Computed values

Task: estimate the AM05 result for Rb2PbHfSe4 [P1] (remark: doubtful: it includes the strain energy of another functional's geometry).
Answer: energy relative to the P2/m order -7.813 meV/atom